Simulation summary

We ran r2SCAN on YNiAl4 in Cmcm and found that its CIELAB lightness L* is 80, its a* is 0.00, its b* value is -1 and its C*ab is 1.